Calculated properties

HSE06@PBE gives GaBPSb (P3m1, #156) (at p = 3 GPa) a calculated E_gap of 1.25 eV. r²SCAN+rVV10 gives KYF4 (I41/amd) a calculated E_gap of 7.76 eV. HSE06 predicts that Cs3SbS2F4 (P1, #1) has a calculated E_gap of 2.53 eV. GW (G0W0@PBE) predicts that rock-salt strontia (Fm-3m, #225) (biaxially strained by -3% in the (001) plane, cell otherwise fixed) has a calculated E_gap of 4.81 eV. Experiment gives unstrained SrO (Fm-3m) a band gap of 5.7 eV.